Formula; Space group; Theory; Result
BaCu2Ge3O9·H2O; Cmcm; r2SCAN+U; magnetization 0.11 T
K3CeSc2S6; C2/m; r2SCAN; magnetization 0.039 T
Ni2FeTe2; P21/m; r2SCAN; "magnetization 0.38 T; P(EF) -3 %"
TlMn3Se5; C2/m; r2SCAN; "magnetization 0.68 T; P(EF) 100 %"
CaBiMn2O6; Pmn21; r2SCAN+U; "magnetization 0.73 T; P(EF) 100 %"
Ce2Zn3Ge6; Cmcm; r2SCAN; "magnetization 0.11 T; P(EF) 36 %"
V5W4Cr; P4/mmm; r2SCAN; "magnetization 0.033 T; P(EF) -16 %"
FeNi14P; P4/mmm; r2SCAN; "magnetization 0.82 T; P(EF) -69 %"
NaCuAlF6; P-31c; r2SCAN; magnetization 0.11 T
C14H8CuN8; Cc; r2SCAN+rVV10; magnetization 0.035 T
Ce2Ir5B2; R-3m; r2SCAN; "magnetization 0.074 T; P(EF) 8 %"
Ti2Pd3Sb; C2/m; r2SCAN; "magnetization 0.18 T; P(EF) 18 %"